DFT results

At the DFT-r2SCAN level, LiRhGa5 [No. 123] shows a bulk resistivity times mean free path along the axis where the product is largest of 13.5 ×10⁻¹⁶ Ω m².